Computed values

Task: estimate the DFT (PBEsol) result for orthorhombic HgZn5Se6 (C222, no. 21).
Answer: volume of the unit cell (Z = 2) 559.7 Å³

Task: estimate the rMS-RPBEl result for ScHfN (P-6m2).
Answer: volume of the unit cell 93.44 Å³ and number of atoms in the cell 6

Task: estimate the DFT (PBEsol) result for NaLiSnF6 (P312).
Answer: volume of the unit cell (Z = 1) 110.7 Å³ and volume per atom 12.30 Å³

Q: What does DFT (r2SCAN) give for Ba2MnTaS6 (Fm-3m)?
A: The volume of the unit cell is 916.0 Å³ and the number of formula units Z is 4.

Task: estimate the SevenNet-0 (machine-learned potential) result for tetragonal Sc3CoPt2 (P4/mmm, no. 123).
Answer: volume of the unit cell (Z = 1) 103.2 Å³ and volume per atom 17.19 Å³

Q: What does r2SCAN+SOC give for monoclinic Ca2Pd2Bi (C2/c, no. 15)?
A: The volume of the unit cell (20 atoms) is 466.9 Å³.

Q: What does DFT (PBEsol) give for rock-salt ScAs (Fm-3m)?
A: The volume of the unit cell is 158.6 Å³ and the number of formula units Z is 4.

Task: estimate the DFT (r2SCAN) result for rhombohedral UO2F2 (R-3m, no. 166).
Answer: volume of the unit cell (hexagonal axes) 249.4 Å³ and number of formula units Z 3

Q: What does r2SCAN0 give for tetragonal LaOF (P4/nmm, no. 129)?
A: The volume of the unit cell is 95.94 Å³, the number of atoms in the cell is 6 and the volume per atom is 15.99 Å³.

Task: estimate the SevenNet-0 (machine-learned potential) result for rock-salt NbC (Fm-3m).
Answer: volume of the unit cell 91.41 Å³ and number of atoms in the cell 8

Q: What does EAM (force field) give for tetragonal NiAg2 (I4/mmm, no. 139)?
A: The volume of the unit cell is 92.77 Å³ and the number of atoms in the cell is 6.

Task: estimate the MACE-MPA-0 (machine-learned potential) result for rhombohedral Hg2Zn5S6Se (R3m, no. 160).
Answer: volume of the unit cell (hexagonal axes, Z = 3) 942.4 Å³

Q: What does DFT (r2SCAN) give for trigonal Ni2Pd4Cu3In3 (P3m1, no. 156)?
A: The volume of the unit cell (12 atoms) is 176.4 Å³.

Q: What does DFT (r2SCAN) give for SrSc2 (I4/mmm)?
A: The volume of the unit cell is 197.2 Å³ and the number of formula units Z is 2.

Task: estimate the DFT (PBEsol) result for tetragonal CaCoNiAs2 (I-4m2, no. 119).
Answer: volume of the unit cell 159.3 Å³ and number of formula units Z 2

Task: estimate the r2SCAN+D3(BJ)-ATM result for trigonal Cd5HgSe6 (P31m, no. 157).
Answer: volume of the unit cell (12 atoms) 343.4 Å³

Q: What does SOGGA give for hexagonal ZrPtGa (P63/mmc, no. 194)?
A: The volume of the unit cell (Z = 2) is 99.74 Å³.

Q: What does DFT (r2SCAN) give for rhombohedral BaRhAs2 (R-3m, no. 166)?
A: The volume of the unit cell (hexagonal axes) is 273.1 Å³ and the number of formula units Z is 3.

Q: What does DFT (r2SCAN) give for B20 NiSi (P213, no. 198)?
A: The volume of the unit cell (8 atoms) is 88.96 Å³ and the volume per atom is 11.12 Å³.

Q: What does hybrid DFT (HSE06) give for tetragonal CuIn2AsTe2 (I-4m2, no. 119)?
A: The volume of the unit cell is 358.0 Å³ and the number of atoms in the cell is 12.

Task: estimate the hybrid DFT (HSE06) result for VTaGe4 (P-1).
Answer: volume of the unit cell (6 atoms) 91.13 Å³

Q: What does hybrid DFT (HSE06) give for Mg2AuZn3 (R-3m)?
A: The volume of the unit cell (hexagonal axes) is 306.3 Å³ and the number of atoms in the cell is 18.

Q: What does DFT (PBE) give for WTiO4 (P2/c)?
A: The volume of the unit cell (12 atoms) is 130.8 Å³.

Task: estimate the DFT (r2SCAN) result for Sr3AgAl4 (Pmmn).
Answer: volume of the unit cell 460.2 Å³ and number of formula units Z 2

Q: What does DFT (r2SCAN) give for tetragonal YInOSe2 (P4/nmm, no. 129)?
A: The volume of the unit cell (10 atoms) is 212.5 Å³.

Q: What does r2SCAN+rVV10 give for hexagonal Pr3TaO4I6 (P63/m, no. 176)?
A: The volume of the unit cell is 774.5 Å³ and the number of atoms in the cell is 28.

Task: estimate the DFT (r2SCAN) result for monoclinic Nb2CuSi2 (C2/m, no. 12).
Answer: volume of the unit cell (Z = 4) 290.0 Å³ and volume per atom 14.50 Å³

Task: estimate the r2SCAN+U result for orthorhombic Cr2GeSeO8 (Cmmm, no. 65).
Answer: volume of the unit cell 230.6 Å³, number of atoms in the cell 24 and volume per atom 9.610 Å³

Q: What does PET-OMAD-S (machine-learned potential) give for hexagonal ScC2 (P6/mmm, no. 191) (remark: doubtful: it relaxed to a cell whose proportions differ from the given one's by over 8%)?
A: The volume of the unit cell (Z = 1) is 24.85 Å³.

Q: What does PBE+U give for Rb2MnO2 (Pbcn)?
A: The volume of the unit cell is 413.2 Å³ and the number of atoms in the cell is 20.

Q: What does DFT (r2SCAN) give for monoclinic Rb4AuInSn3 (Cc, no. 9)?
A: The volume of the unit cell is 1428 Å³ and the number of atoms in the cell is 36.

Task: estimate the DFT (r2SCAN) result for rhombohedral Re4Tc (R-3m, no. 166).
Answer: volume of the unit cell (hexagonal axes) 219.3 Å³, number of atoms in the cell 15 and volume per atom 14.62 Å³